orthorhombic SrLaAu3 (space group Cmcm) was studied in PBEsol, where its total spin moment equals 0.00 μB/formula unit. rhombohedral Li4Ta7TeO22 (space group R-3) was studied in r2SCANh, where its total spin moment equals 0.00 μB/formula unit. Within r2SCAN+U, triclinic NiAlMo2O8 (space group P1) is found to have a total spin moment of 0.00 μB/formula unit. Within mBEEF, SrCaRu2Pb4O12 (space group P-1) (remark: another spin order may be lower) is found to have a total spin moment of 4.00 μB/formula unit. Within r2SCAN+rVV10, CaGeN (space group P4/nmm) is found to have a total spin moment of 0.00 μB/formula unit. Within PBEsol, beta-CdP2 (space group P43212) is found to have a total spin moment of 0.00 μB/formula unit. trigonal NaIr(SO4)2 (space group P-3) was studied in r2SCAN, where its total spin moment equals 0.00 μB/formula unit. Within r2SCAN, orthorhombic GdTl8Ge (space group Cmcm) (remark: the magnetic order is undecided) is found to have a total spin moment of 7.32 μB/formula unit. Within PBEsol, tetragonal Zr2FePd (space group P4/mmm) (remark: other calculations of this phase find no net moment) is found to have a total spin moment of 0.75 μB/formula unit. rhombohedral ZnAl10O16 (space group R3m) was studied in r2SCAN0, where its total spin moment equals 0.00 μB/formula unit. tetragonal Mn2FeO4Br (space group P4/nmm) was studied in PBE, where its total spin moment equals 5.00 μB/formula unit. orthorhombic CaCePd2As2 (space group Pmma) was studied in PBEsol, where its total spin moment equals 0.13 μB/formula unit. monoclinic Hf2Bi (space group C2/m) was studied in r2SCAN+D4, where its total spin moment equals 0.00 μB/formula unit. Within r2SCAN, monoclinic RbFeTaSe3 (space group P2_1/m) is found to have a total spin moment of 0.00 μB/formula unit. hexagonal KCuSe (space group P6_3/mmc) was studied in vdW-DF3-opt2, where its total spin moment equals 0.00 μB/formula unit. tetragonal lithium cobalt silicate (Li2CoSiO4) (space group I-42m) was studied in r2SCAN+U, where its total spin moment equals 0.00 μB/formula unit.